According to r2SCAN, a substitutional Sr impurity at the La site in La2Si2O7 glass (mean over sites) (remark: the same calculation in HSE06 failed its lab check; a learned potential made the glass) has a (-/0) thermodynamic transition level above the valence band edge of 0.42 eV. According to the RPA on formation and cohesion (on r2SCAN's orbitals), C2GeHf3 in P63/mmc has a RPA atomization energy per atom of 7.13 eV atom⁻¹ and an E_f (RPA) of -0.95 eV atom⁻¹. According to r2SCAN, B2EuRh3 in P6/mmm has an average Bader volume per Eu atom of 16.6 Å^3, an average Bader volume per Rh atom of 15.9 Å^3 and an average Bader volume per B atom of 7.7 Å^3. According to r2SCAN, Cs2I6Mn in Fm-3m has a TMF of 147 K, a Weiss constant θ of 147 K and a bandwidth of the spin-wave dispersion of 32 meV. At the mBEEF level, the (11-20) AgSe2Y surface in P-3m1 (12.1 Å film) shows a conduction band minimum below the vacuum level of 3.73 eV. At the r2SCAN+rVV10 level, Cr3Nb5Se20 in Pm shows an enthalpy of formation of -0.79 eV atom⁻¹. According to SevenNet-l3i5 (machine-learned potential), AgCdNaO4Sn in I-4 (remark: without LO-TO splitting) has a highest phonon wavenumber at q = 0 (without LO–TO splitting) of 585 cm-1. At the r2SCAN level, Ca2HNaO9Si3 in P-1 shows a single-crystal elastic constant C45 of 0.1 GPa, a single-crystal elastic constant C46 of -2.6 GPa and a single-crystal elastic constant C56 of 0.8 GPa. At the rVV10+SOC level, Ba2HfS2Se2 in I4/mmm shows an average volume per atom of 29.2 Å^3/atom. At the r2SCAN level, Co10FeGe5Mn4 in R-3m shows a saturation magnetisation μ_0M_s of 1.32 T and a DOS spin polarization at EF of 89 %. According to r2SCAN, Zr4Co2Cd2In3 in P2/m has a compression modulus of 94 GPa. According to rev-vdW-DF2, HgZr5 in P4/mmm has an enthalpy of formation of -0.09 eV atom⁻¹.